Calculated properties

[SevenNet-l3i5 (machine-learned potential)] Sr2ZrSnO6 (Pmm2, No. 25): unit cell volume = 143.8 Å³, number of formula units Z = 1, volume per atom = 14.38 Å³
[r2SCAN] LiCd2GaSe3S (Cc, No. 9): unit cell volume (32 atoms) = 805.6 Å³